Calculated properties

r²SCAN run on Ge₂HoPt in Immm, #71 finished: cell volume V (32 atoms) = 610.6 Å³
r²SCAN run on Si₂Sn in P6/mmm, #191 (remark: doubtful: it relaxed to a cell whose proportions differ from the given one's by over 8%) finished: cell volume V = 60.69 Å³, number of formula units Z = 1
r²SCAN run on BrCuINa in P3m1, #156 finished: cell volume V = 123.7 Å³, number of atoms in the cell = 4
MS2 run on LiO (lithium peroxide) in Fm3̄m, #225 finished: cell volume V = 66.14 Å³, number of atoms in the cell = 8, volume per atom = 8.268 Å³
DFT-LDA run on orthorhombic germanium monoselenide finished: cell volume V = 170.9 Å³, number of formula units Z = 4
GGA-PBEsol run on HfO₁₆Ti₆Zr in Pmmm, #47 finished: cell volume V = 262.3 Å³, number of formula units Z = 1
r²SCAN run on NSi₃V₅ in P6₃/mcm, #193 finished: cell volume V (Z = 2) = 212.4 Å³
r²SCAN run on Ba₂MnNbO₆ in I4/mmm, #139 finished: cell volume V = 268.8 Å³, number of atoms in the cell = 20, volume per atom = 13.44 Å³